Q: What does DFT (r2SCAN) give for Pb2CuGe2O7 (C2/c)?
A: The unit cell volume is 765.1 Å³, the number of atoms in the cell is 48 and the volume per atom is 15.94 Å³.

Q: What does DFT (PBEsol) give for SnIn₂O₅ (Cmcm)?
A: The cell volume V (32 atoms) is 454.5 Å³.

Q: What does DFT (r2SCAN) give for lithium orthoniobate (I4̄2m)?
A: The unit cell volume (16 atoms) is 181.1 Å³ and the volume per atom is 11.32 Å³.

Q: What does vdW-DF-cx give for SrSb₄Se₄ (P3̄m1)?
A: The cell volume (Z = 1) is 255.0 Å³.